formula; symmetry; theory; result
Cd8S2O3SeTe2; Pmm2; r²SCAN; "unit-cell volume 381.2 Å³; number of formula units Z 1"
beta-BiI; -; r2SCAN+rVV10; "cell volume V 641.9 Å³; number of formula units Z 8; volume per atom 40.12 Å³"
PbTl2HgBr4; #12; r²SCAN; "volume of the unit cell (16 atoms) 552.5 Å³; volume per atom 34.53 Å³"
gamma-Li3PS4; -; r²SCAN; unit-cell volume (16 atoms) 314.8 Å³
Si3C2Ge; #8; PET-OMat-S (machine-learned potential); "unit cell volume 319.7 Å³; number of formula units Z 4; volume per atom 13.32 Å³"
BiCo2GaO5; Pbca; r2SCAN+U+rVV10; "unit cell volume 928.8 Å³; number of formula units Z 8"
Ga2Al2PBi3; P3m1; PET-MAD-S 1.6 (machine-learned potential); "conventional cell volume 231.5 Å³; number of atoms in the cell 8"
monoclinic Cr3Te4; -; GGA-PBEsol; "unit cell volume 322.6 Å³; number of atoms in the cell 14; volume per atom 23.04 Å³"
K2NiF4-type RuBa2O4; #139; r²SCAN; unit cell volume (14 atoms) 216.7 Å³
Ca2N; R-3m; GGA-PBEsol; "cell volume V (hexagonal axes) 208.6 Å³; number of atoms in the cell 9"
sinoite (Si2N2O); -; GGA-PBEsol; "cell volume V (Z = 4) 240.0 Å³; volume per atom 12.00 Å³"
Ni2Cs7F11; #65; r2SCAN+U; "cell volume 862.0 Å³; number of formula units Z 2; volume per atom 21.55 Å³"
TaCuSrS4; #11; r2SCAN+rVV10; "conventional cell volume 341.0 Å³; number of formula units Z 2"
LaGeN2F; #63; GGA-PBEsol; volume of the unit cell (20 atoms) 305.8 Å³
GaTa4C3; #194; r²SCAN; volume of the unit cell (Z = 2) 202.9 Å³
Sr2BN2Cl; #62; r²SCAN; cell volume (Z = 4) 478.8 Å³
NbNaCs2Se4; #121; MACE-MPA-0+D3(BJ) (machine-learned potential); "unit cell volume 542.8 Å³; number of formula units Z 2"
Ga2Se2Te; R-3m; LDA; "volume of the unit cell (hexagonal axes) 335.1 Å³; number of formula units Z 3"
CrB-type SrSi; Cmcm; MACE-MPA-0 (machine-learned potential); "cell volume V 219.4 Å³; number of formula units Z 4; volume per atom 27.43 Å³"
pyrite-type CuS2; -; r2SCAN+rVV10; unit cell volume (12 atoms) 190.8 Å³
Sr2FeWO6; P21/c; r2SCAN+U; "cell volume 253.8 Å³; number of atoms in the cell 20"
LaRu3Ga2; P6/mmm; r²SCAN; "cell volume V 106.0 Å³; number of formula units Z 1; volume per atom 17.67 Å³"
SnMo4PN2; #187; HISS; "cell volume V 108.5 Å³; number of formula units Z 1; volume per atom 13.56 Å³"
GeSi3O8; Immm; GGA-PBEsol; "unit cell volume 198.0 Å³; number of formula units Z 2"
GaCsRbF5; #47; r²SCAN; "volume of the conventional unit cell 160.6 Å³; number of atoms in the cell 8; volume per atom 20.07 Å³"
BaEuRu2Ir2Ge4; C222; HISS; cell volume V (20 atoms) 390.2 Å³
RuHfP; #189; PET-OMat-S (machine-learned potential); cell volume (9 atoms) 135.5 Å³
Ba2Mg4PbSn3; P-4m2; MS2; volume of the conventional unit cell (Z = 1) 292.4 Å³
HgMgSi2P4; #82; r²SCAN; "volume of the unit cell 335.8 Å³; number of formula units Z 2"
Pt; I4/mmm; LDA; unit cell volume (2 atoms) 29.77 Å³
InGa3Sb4; P-43m; PBEsol0; "volume of the conventional unit cell 234.2 Å³; number of atoms in the cell 8; volume per atom 29.27 Å³"
ZnLaGe3; #119; GGA-PBEsol; "cell volume 205.7 Å³; number of formula units Z 2; volume per atom 20.57 Å³"